r2SCAN meta-GGA gives ZrNi2Al5 (space group I4/mmm) a zero-point lattice expansion ΔV/V of 0.61 % of volume, a volume V at T = 300 K of 14.64 A^3/atom, a mass density at 300 K of 4.87 g/cm3, a static-lattice bulk modulus of 131 GPa, a 0 K bulk modulus of 128 GPa and a 300 K bulk modulus of 125 GPa.